nadorite (PbSbO2Cl) | r2SCAN | rms displacement along one axis at 298 K (Pb) 0.106 Å | rms displacement along one axis at 298 K (Sb) 0.087 Å | rms displacement along one axis at 298 K (O) 0.104 Å | rms displacement along one axis at 298 K (Cl) 0.137 Å
SrSCl (space group Immm) | r2SCAN's bands fitted to HSE06's (with spin-orbit coupling) | band gap of the bands used, in HSE06 with spin-orbit coupling 3.18 eV
TaAs (space group P-6m2) | r2SCAN+rVV10 | energy of formation -0.66 eV per atom
V3TiLi2O8 (space group R-3m) | HSE06 | sizes of the largest moments within atomic spheres (V) 1.44 μB